DFT results

Ir2Te2BrCl (Pmm2), 193Ir Mössbauer spectrum by r²SCAN+rVV10 → site-averaged isomer shift δ<sub>IS</sub> (rel. to Ir metal) -0.70 mm/s
triclinic VWIr<sub>3</sub> (P-1), 193Ir Mössbauer spectrum by DFT (r2SCAN) → site-averaged isomer shift δ<sub>IS</sub> (rel. to Ir metal) 0.83 mm/s
orthorhombic Mg<sub>5</sub>NbIr<sub>6</sub> (Immm), 193Ir Mössbauer spectrum by DFT (r2SCAN) → site-averaged isomer shift δ<sub>IS</sub> (rel. to Ir metal) 0.09 mm/s
hexagonal Ir<sub>7</sub>Sn<sub>4</sub>B<sub>3</sub> (P6<sub>3</sub>/m), 193Ir Mössbauer spectrum by DFT (r2SCAN) → site-averaged isomer shift δ<sub>IS</sub> (rel. to Ir metal) -0.65 mm/s
monoclinic Sc<sub>2</sub>Ir<sub>2</sub>Ga<sub>3</sub>Ge (Cm), 193Ir Mössbauer spectrum by DFT (r2SCAN) → site-averaged isomer shift δ<sub>IS</sub> (rel. to Ir metal) 0.45 mm/s
monoclinic La<sub>3</sub>IrIn (Cm), 193Ir Mössbauer spectrum by DFT (r2SCAN) → site-averaged isomer shift δ<sub>IS</sub> (rel. to Ir metal) 2.88 mm/s